We ran r2SCAN on Ag1 Pt3 Sr2 Zn4 (P-4m2) and found that its electron occupation of the 5d subshell per platinum atom is 9.5, its band center ε_5d − EF of occupied Pt states is -3.09 eV, its electron occupation of the 4d subshell per silver atom is 9.9, its band center ε_4d − EF of occupied Ag states is -5.35 eV, its electron occupation of the 3d subshell per zinc atom is 10 and its band center ε_3d − EF of occupied Zn states is -7.39 eV. When In1 Mo4 Ti5 (P4/mmm) is calculated with r2SCAN, the electron occupation of the 3d subshell per titanium atom is 2.8, the band center ε_3d − EF of occupied Ti states is -1.45 eV, the electron occupation of the 4d subshell per molybdenum atom is 5.5, the band center ε_4d − EF of occupied Mo states is -1.70 eV, the electron occupation of the 5s subshell per indium atom is 1.1 and the band center ε_5s − EF of occupied In states is -6.09 eV. When Mg6RhAu2 (P-3m1) is calculated with r2SCAN, the electron occupation of the 4d subshell per rhodium atom is 9.0, the band center ε_4d − EF of occupied Rh states is -1.93 eV, the electron occupation of the 5d subshell per gold atom is 9.8 and the band center ε_5d − EF of occupied Au states is -5.27 eV. We ran r2SCAN+rVV10 on As1 Br12 La7 (R-3) and found that its electron occupation of the 5d subshell per lanthanum atom is 1.9, its band center ε_5d − EF of occupied La states is -3.25 eV, its electron occupation of the 4f subshell per lanthanum atom is 0.2, its band center ε_4f − EF of occupied La states is -3.12 eV, its electron occupation of the 4s subshell per arsenic atom is 1.3 and its band center ε_4s − EF of occupied As states is -10.65 eV.